{"compound": "Mg2HfTaN4", "space_group": "P2/m, No. 10", "method": "r2SCAN meta-GGA", "resistivity × MFP, worst axis [×10⁻¹⁶ Ω m²]": 30.8}